When Au<sub>2</sub>Y (I4/mmm) is calculated with r²SCAN, the net magnetisation is 0.00 μB per formula unit.